Calculated properties

compound	space group	theory	magnetic moment per atom [μ_B/atom]
KTlPb	Imma	r2SCAN	0.0